| Formula | Symmetry | Method | Result |
|---|---|---|---|
| SmBS3 | Pna21 | r2SCAN | electron Fröhlich coupling constant 2.69; binding energy of the electron polaron 83 meV; electron-polaron mass m_pol 3.4 m_0; averaged LO-phonon energy ELO 30 meV |
| magnesite (MgCO3) | - | r2SCAN | electron Fröhlich coupling constant 3.46; binding energy of the electron polaron 283 meV; electron-polaron mass m_pol 2.7 m_0; Fröhlich coupling constant α for holes 6.94; averaged LO-phonon energy ELO 78 meV |
| orthorhombic-I ZrO2 | - | r2SCAN | electron Fröhlich coupling constant 2.71; binding energy of the electron polaron 230 meV; electron-polaron mass m_pol 3.0 m_0 |
| NbTaO5 | Cc | r2SCAN | electron Fröhlich coupling constant 2.54; binding energy of the electron polaron 213 meV; electron-polaron mass m_pol 2.0 m_0; Fröhlich coupling constant α for holes 3.75; polaron binding energy Ep (holes) 327 meV; polaronic hole mass 6.8 m_0 |
| ordered In0.75Al0.25Sb | I-42m | r²SCAN+rVV10 and r²SCAN | electron Fröhlich coupling constant 0.046; binding energy of the electron polaron 1.1 meV; electron-polaron mass m_pol 0.038 m_0; Fröhlich coupling constant α for holes 0.122; polaron binding energy Ep (holes) 2.8 meV; averaged LO-phonon energy ELO 23 meV |
| Ho2O2Se | P-3m1 | r2SCAN | electron Fröhlich coupling constant 1.59; binding energy of the electron polaron 82 meV; electron-polaron mass m_pol 0.83 m_0; Fröhlich coupling constant α for holes 1.92; polaron binding energy Ep (holes) 100 meV; polaronic hole mass 1.2 m_0 |
| Ba3In2P4O16 | P21/c | r2SCAN | electron Fröhlich coupling constant 3.27; binding energy of the electron polaron 153 meV; electron-polaron mass m_pol 1.0 m_0; Fröhlich coupling constant α for holes 13.1; averaged LO-phonon energy ELO 45 meV |
| AgAuF6 | P312 | r2SCAN | electron Fröhlich coupling constant 1.07; binding energy of the electron polaron 18 meV; electron-polaron mass m_pol 1.6 m_0; averaged LO-phonon energy ELO 17 meV |
| Zr3LaF15 | R3m | r2SCAN | electron Fröhlich coupling constant 23.7; Fröhlich coupling constant α for holes 20.4; averaged LO-phonon energy ELO 48 meV |
| Sr14Sn3As12 | R3 | r²SCAN+rVV10 and r²SCAN | electron Fröhlich coupling constant 1.53; binding energy of the electron polaron 32 meV; averaged LO-phonon energy ELO 21 meV |
| CaAs2O6 | P-31m | r2SCAN | electron Fröhlich coupling constant 1.89; binding energy of the electron polaron 143 meV; electron-polaron mass m_pol 0.69 m_0; averaged LO-phonon energy ELO 74 meV |
| SrGa2Te4 | Cccm | r²SCAN+rVV10 and r²SCAN | electron Fröhlich coupling constant 0.518; binding energy of the electron polaron 11 meV; electron-polaron mass m_pol 0.25 m_0; averaged LO-phonon energy ELO 21 meV |
| Sn2SrBa2O7 | I4/mmm | r2SCAN | electron Fröhlich coupling constant 2.20; binding energy of the electron polaron 113 meV; electron-polaron mass m_pol 0.57 m_0; averaged LO-phonon energy ELO 50 meV |
| Pd(O2)F2 | P-1 | r²SCAN+rVV10 and r²SCAN | electron Fröhlich coupling constant 1.55; binding energy of the electron polaron 92 meV; electron-polaron mass m_pol 3.1 m_0; Fröhlich coupling constant α for holes 2.17; polaron binding energy Ep (holes) 131 meV; polaronic hole mass 6.6 m_0 |
| Sr2P2S6 | P21/c | r2SCAN | electron Fröhlich coupling constant 3.42; binding energy of the electron polaron 94 meV; averaged LO-phonon energy ELO 26 meV |
| CaPO3 | P21/c | r2SCAN | electron Fröhlich coupling constant 3.59; binding energy of the electron polaron 227 meV; electron-polaron mass m_pol 2.5 m_0; Fröhlich coupling constant α for holes 5.57; averaged LO-phonon energy ELO 60 meV |
| ordered Mg0.5Cd0.5O | Cm | r2SCAN | electron Fröhlich coupling constant 0.973; binding energy of the electron polaron 64 meV; electron-polaron mass m_pol 0.32 m_0; Fröhlich coupling constant α for holes 3.14; polaron binding energy Ep (holes) 213 meV; averaged LO-phonon energy ELO 65 meV |
| Rb2Se3 | Cmc21 | r²SCAN+rVV10 and r²SCAN | electron Fröhlich coupling constant 1.75; binding energy of the electron polaron 26 meV; electron-polaron mass m_pol 0.74 m_0; Fröhlich coupling constant α for holes 3.04; polaron binding energy Ep (holes) 47 meV; polaronic hole mass 3.6 m_0 |
| HfGe2F8 | C2/m | r²SCAN+rVV10 and r²SCAN | electron Fröhlich coupling constant 7.90; averaged LO-phonon energy ELO 43 meV |
| CaHfP2O8 | C2/m | r2SCAN | electron Fröhlich coupling constant 6.24; Fröhlich coupling constant α for holes 12.9; averaged LO-phonon energy ELO 48 meV |
| SnPtSe | P213 | r2SCAN | electron Fröhlich coupling constant 0.367; binding energy of the electron polaron 7.7 meV; electron-polaron mass m_pol 1.5 m_0; Fröhlich coupling constant α for holes 0.177; polaron binding energy Ep (holes) 3.7 meV; polaronic hole mass 0.32 m_0 |
| SnZnLi2Se4 | Pc | r2SCAN | electron Fröhlich coupling constant 0.729; binding energy of the electron polaron 24 meV; electron-polaron mass m_pol 0.36 m_0; Fröhlich coupling constant α for holes 1.24; polaron binding energy Ep (holes) 41 meV; averaged LO-phonon energy ELO 32 meV |
| ZrBaO3 | I4/mcm | r2SCAN | electron Fröhlich coupling constant 2.29; binding energy of the electron polaron 164 meV; electron-polaron mass m_pol 0.91 m_0; Fröhlich coupling constant α for holes 4.13; polaron binding energy Ep (holes) 305 meV; polaronic hole mass 5.1 m_0 |
| NaYSiO4 | Pnma | r2SCAN | electron Fröhlich coupling constant 2.33; binding energy of the electron polaron 165 meV; electron-polaron mass m_pol 0.85 m_0; averaged LO-phonon energy ELO 68 meV |
| AuNaO2 | Cmcm | r2SCAN | electron Fröhlich coupling constant 2.36; binding energy of the electron polaron 100 meV; electron-polaron mass m_pol 1.5 m_0; Fröhlich coupling constant α for holes 3.40; polaron binding energy Ep (holes) 151 meV; polaronic hole mass 4.4 m_0 |
| InBiO3 | R3c | r2SCAN | electron Fröhlich coupling constant 2.68; binding energy of the electron polaron 154 meV; electron-polaron mass m_pol 2.0 m_0; Fröhlich coupling constant α for holes 4.84; polaron binding energy Ep (holes) 288 meV; averaged LO-phonon energy ELO 55 meV |
| MgB2F8 | C2/m | r²SCAN+rVV10 and r²SCAN | electron Fröhlich coupling constant 2.82; binding energy of the electron polaron 244 meV; electron-polaron mass m_pol 1.1 m_0; averaged LO-phonon energy ELO 83 meV |
| CdMg2S3 | Fdd2 | r2SCAN | electron Fröhlich coupling constant 0.854; binding energy of the electron polaron 38 meV; electron-polaron mass m_pol 0.31 m_0; Fröhlich coupling constant α for holes 2.12; polaron binding energy Ep (holes) 97 meV; averaged LO-phonon energy ELO 44 meV |
| Cu3Tb3Sb4 | I-43d | r2SCAN | electron Fröhlich coupling constant 0.158; binding energy of the electron polaron 2.4 meV; electron-polaron mass m_pol 0.25 m_0; Fröhlich coupling constant α for holes 0.279; polaron binding energy Ep (holes) 4.2 meV; polaronic hole mass 0.85 m_0 |
| half-Heusler FeNbSb | - | r2SCAN | electron Fröhlich coupling constant 0.216; binding energy of the electron polaron 9.5 meV; electron-polaron mass m_pol 0.35 m_0; Fröhlich coupling constant α for holes 0.364; polaron binding energy Ep (holes) 16 meV; polaronic hole mass 1.1 m_0 |
| Cu2ZnSiS4 | Pmn21 | r2SCAN | electron Fröhlich coupling constant 0.346; binding energy of the electron polaron 14 meV; electron-polaron mass m_pol 0.28 m_0; Fröhlich coupling constant α for holes 0.695; polaron binding energy Ep (holes) 29 meV; polaronic hole mass 1.1 m_0 |
| Y2CaSe4 | Imma | r²SCAN+rVV10 and r²SCAN | electron Fröhlich coupling constant 1.38; binding energy of the electron polaron 42 meV; electron-polaron mass m_pol 0.54 m_0; Fröhlich coupling constant α for holes 1.94; polaron binding energy Ep (holes) 60 meV; polaronic hole mass 1.3 m_0 |